Computed values

| crystal | symmetry | method | heat of formation [eV/atom] |
|---|---|---|---|
| hexagonal Eu2SnCl6 | P-62m | r²SCAN | -2.19 |
| monoclinic Na3DyCl6 | C2 | r²SCAN+rVV10 | -2.36 |